Calculated properties

formula, symmetry, theory, remark, result
LiMgPd, "Pnma, #62", DFT-PBE, -, unit cell volume (Z = 4) 195.2 Å³; volume per atom 16.27 Å³
Cs3CoO3, "Cmcm, #63", r²SCAN+U+rVV10, -, cell volume V 685.7 Å³; number of formula units Z 4
La5TlSe3S, "Cm, #8", PET-MAD-S 1.6 (machine-learned potential), -, unit-cell volume (Z = 2) 577.8 Å³
GdSn5P4, R-3m, DFT-r2SCAN, -, "cell volume (hexagonal axes, Z = 3) 730.8 Å³"
Al10Sn2O19, "Cmc21, #36", DFT-HSE06, -, unit cell volume (124 atoms) 1447 Å³
Co3RuO8, "Immm, #71", DFT-r2SCAN, -, unit cell volume 215.8 Å³; number of formula units Z 2
Rb2TlBiCl6, "Fm-3m, #225", DFT-PBE, -, volume of the unit cell (40 atoms) 1539 Å³; volume per atom 38.47 Å³
CrOsO4, "P21212, #18", r²SCAN+U, -, volume of the conventional unit cell 122.9 Å³; number of formula units Z 2; volume per atom 10.24 Å³
WMoTeS2Se, "Pm, #6", rVV10, doubtful: it relaxed to a cell whose proportions differ from the given one's by over 8%, unit cell volume 256.9 Å³; number of formula units Z 2
PbSnMgTe3, "Imm2, #44", MACE-MPA-0 (machine-learned potential), -, volume of the unit cell 381.1 Å³; number of formula units Z 2
nickel metaphosphate (NiP2O6), "C2/m, #12", PET-OMat-S (machine-learned potential), -, volume of the conventional unit cell (18 atoms) 230.2 Å³
Sc4Se3Te3, "R-3m, #166", r²SCAN+D3(BJ), -, "cell volume V (hexagonal axes, 30 atoms) 805.1 Å³"
Heusler YCu2In, -, DFT-r2SCAN, -, volume of the conventional unit cell (16 atoms) 286.9 Å³; volume per atom 17.93 Å³
C10H6Tl2F4N4, "C2/m, #12", rVV10, -, unit cell volume 645.5 Å³; number of formula units Z 2
NaSbSeS, "R3m, #160", DFT-r2SCAN, -, volume of the conventional unit cell (hexagonal axes) 291.7 Å³; number of atoms in the cell 12
PbZnTe2, "R-3m, #166", PET-OMat-S (machine-learned potential), -, volume of the unit cell (hexagonal axes) 351.9 Å³; number of atoms in the cell 12